Calculated properties

[rVV10] Mo2NbSe2Te4 (#187): volume of the unit cell = 233.4 Å³, number of atoms in the cell = 9, volume per atom = 25.93 Å³
[SevenNet-l3i5 (machine-learned potential)] CrTi3N4 (#221): volume of the unit cell = 75.79 Å³, number of atoms in the cell = 8
[PBE+D3(BJ)] LaLiF4 (#187): volume of the unit cell (Z = 1) = 73.55 Å³
[GGA-PBEsol] AlCoIrW (#99): volume of the unit cell (Z = 1) = 52.19 Å³
[GGA-PBEsol] Sn2CdBeP4 (#82): volume of the unit cell = 354.6 Å³, number of atoms in the cell = 16
[GGA-PBE] LiCaCuAl (F-43m): volume of the unit cell (16 atoms) = 301.4 Å³, volume per atom = 18.84 Å³
[r2SCAN meta-GGA] Cu3Mo (#59): volume of the unit cell = 100.9 Å³, number of atoms in the cell = 8, volume per atom = 12.61 Å³
[GGA-PBEsol] HfMoC2 (P4/mmm): volume of the unit cell (4 atoms) = 44.30 Å³
[r2SCAN+rVV10] VMo3S8 (#194): volume of the unit cell (Z = 2) = 425.8 Å³, volume per atom = 17.74 Å³
[r2SCAN meta-GGA] weberite-type AlZnAg2F7: volume of the unit cell (Z = 4) = 555.3 Å³
[PET-OMAD-S (machine-learned potential)] ordered Cd0.4Zn0.6Se0.6Te0.4 (#160): volume of the unit cell (hexagonal axes, 30 atoms) = 806.7 Å³
[r2SCAN meta-GGA] ordered ZnSe0.25S0.5Te0.25 (#8): volume of the unit cell (16 atoms) = 360.4 Å³, volume per atom = 22.52 Å³
[r2SCAN+rVV10] FeMnCs2Cl6 (#164): volume of the unit cell (10 atoms) = 268.4 Å³
[r2SCAN meta-GGA] GeNb3Se6 (#193): volume of the unit cell = 448.4 Å³, number of atoms in the cell = 20
[GGA-PBEsol] NiCaGeSi2 (#107): volume of the unit cell = 163.7 Å³, number of atoms in the cell = 10
[HSE06 hybrid DFT] double perovskite Ba2ScTaO6 (Fm-3m): volume of the unit cell = 555.6 Å³, number of formula units Z = 4
[TM] SnIn4 (#12): volume of the unit cell (Z = 2) = 251.5 Å³, volume per atom = 25.15 Å³
[r2SCAN meta-GGA] Ti2Mn2NiRuAl2 (P-4m2): volume of the unit cell (Z = 1) = 107.9 Å³
[GGA-PBEsol] NiPt5Zn4 (P4/mmm): volume of the unit cell (10 atoms) = 137.6 Å³
[TM] Au2CdPd (#22): volume of the unit cell (16 atoms) = 269.8 Å³, volume per atom = 16.86 Å³
[BEEF-vdW] CdBi2S4 (#12): volume of the unit cell = 738.1 Å³, number of formula units Z = 4
[r2SCAN meta-GGA] Hf3Th2 (#63): volume of the unit cell (20 atoms) = 534.8 Å³
[r2SCAN+rVV10] CoP2 (P21/c): volume of the unit cell = 154.1 Å³, number of formula units Z = 4
[r2SCAN meta-GGA] Ti2TeS2 (#11): volume of the unit cell = 216.9 Å³, number of formula units Z = 2
[r2SCAN meta-GGA] La2WO5 (P2/m): volume of the unit cell = 489.0 Å³, number of formula units Z = 4
[HSE06+D3] Mg2EuSb2 (#164): volume of the unit cell = 139.9 Å³, number of atoms in the cell = 5
[DFT-LDA] CsGeB3O7 (#33): volume of the unit cell = 621.1 Å³, number of atoms in the cell = 48
[SOGGA11] InLaFr2I6 (#225): volume of the unit cell (Z = 4) = 2733 Å³, volume per atom = 68.33 Å³
[r2SCAN meta-GGA] AgPt9CsGeAs2 (#38): volume of the unit cell = 529.5 Å³, number of formula units Z = 2
[PET-OMAD-S+D3(BJ) (machine-learned potential)] YSe2 (#12): volume of the unit cell = 294.6 Å³, number of formula units Z = 4
[GGA-PBEsol] ZnMgO2 (#31): volume of the unit cell = 94.57 Å³, number of formula units Z = 2, volume per atom = 11.82 Å³
[r2SCAN meta-GGA] ZrHf4Pb5O15 (#148): volume of the unit cell (hexagonal axes) = 2614 Å³, number of formula units Z = 6